Computed values

Within Boltzmann equation in r²SCAN+U, Sr2Y4Cu2Fe2O13 (C2/c) is found to have a relative contribution of phonon coherences to the lattice thermal conductivity at 300 K (BTE, r2SCAN+U) of 24.46 % and an average phonon linewidth-to-frequency ratio at 300 K from the Boltzmann transport equation with r2SCAN+U of 2.65 %.